Calculated properties

CuZn4O5 [Immm, no. 71] / r²SCAN / conventional cell volume 194.0 Å³ / number of formula units Z 2 / volume per atom 9.700 Å³
In4SbPBi2 [I-4, no. 82] / B3LYP / conventional cell volume (16 atoms) 573.4 Å³ / volume per atom 35.84 Å³
W2S3Se [P3m1, no. 156] / GFN1-xTB (tight binding) / conventional cell volume 104.6 Å³ / number of formula units Z 1
filled skutterudite EuOs4Sb12 / RPBE / conventional cell volume (34 atoms) 855.4 Å³
Hf3ZrRu4 [Fmmm, no. 69] / GGA-PBEsol / conventional cell volume 1063 Å³ / number of formula units Z 8
NaCr3Te3 [P63/m] / r²SCAN / conventional cell volume 351.3 Å³ / number of formula units Z 2
Cd2HgZn3S6 [P3m1] / HSE / conventional cell volume (Z = 1) 272.5 Å³
Na3LaOs2Si2O12 [P21, no. 4] / HSE / conventional cell volume (Z = 2) 505.2 Å³
Zn4S3O [P-43m, no. 215] / LDA / conventional cell volume 133.4 Å³ / number of atoms in the cell 8 / volume per atom 16.68 Å³
PdBi2 [Cmce, no. 64] / r²SCAN / conventional cell volume 309.4 Å³ / number of atoms in the cell 12
In4AlP3Sb2 [Imm2] / r²SCAN / conventional cell volume (20 atoms) 561.9 Å³
AlB2-type LuB2 [P6/mmm] / GGA-PBE / conventional cell volume 33.53 Å³ / number of formula units Z 1
MgCd2Pd3Zn2 [Immm, no. 71] / r²SCAN / conventional cell volume 255.8 Å³ / number of formula units Z 2
MgAs2P2 [P21/c, no. 14] / r²SCAN / conventional cell volume 216.5 Å³ / number of formula units Z 2
Sr2RuFeO6 [Fm-3m] / r²SCAN / conventional cell volume (Z = 4) 485.5 Å³
InPb2Sn2 [I4/mmm, no. 139] / LDA / conventional cell volume (Z = 2) 269.9 Å³ / volume per atom 26.99 Å³